Simulation summary

Crystal, Space group, Method, Result
Al4Ga2Zn5, C2/m, r²SCAN, gallium electric field gradient (Vzz) 2.54 ×10²¹ V/m²; electric field gradient asymmetry η at the gallium nucleus 0.38; size of the Ga NMR quadrupolar coupling CQ 10.5 MHz; Ga NQR frequency ν_NQR (highest line) 5.37 MHz
In3MnTl3Br8, R-3m, r2SCAN+U+rVV10, thallium electric field gradient (Vzz) 7.08 ×10²¹ V/m²; electric field gradient asymmetry η at the thallium nucleus 0.43; manganese electric field gradient (Vzz) 0.068 ×10²¹ V/m²; electric field gradient asymmetry η at the manganese nucleus 0.87; size of the Mn NMR quadrupolar coupling CQ 0.541 MHz; Mn NQR frequency ν_NQR (highest line) 0.146 MHz
GaIn2Ag, P4/mmm, r²SCAN, silver electric field gradient (Vzz) -0.24 ×10²¹ V/m²; electric field gradient asymmetry η at the silver nucleus 0.00; indium electric field gradient (Vzz) 0.53 ×10²¹ V/m²; electric field gradient asymmetry η at the indium nucleus 0.00; size of the In NMR quadrupolar coupling CQ 9.92 MHz; In NQR frequency ν_NQR (highest line) 1.65 MHz
ZnAg2LiCl6, P1, r²SCAN, lithium electric field gradient (Vzz) 0.08 ×10²¹ V/m²; electric field gradient asymmetry η at the lithium nucleus 0.34; size of the Li NMR quadrupolar coupling CQ 0.075 MHz; Li NQR frequency ν_NQR (highest line) 0.038 MHz; zinc electric field gradient (Vzz) 3.94 ×10²¹ V/m²; electric field gradient asymmetry η at the zinc nucleus 0.38